Computed values

ReNaN2 (P63/mmc) / r2SCAN / volume of the conventional unit cell (8 atoms): 84.00 Å³
half-Heusler SnRhTi / PBEsol / cell volume (12 atoms): 227.0 Å³
silicon phosphide (P-3m1) / r2SCAN / unit cell volume: 86.88 Å³ / number of atoms in the cell: 4
Ti5NaO10 (P2/m) / r2SCAN / unit cell volume (Z = 1): 192.2 Å³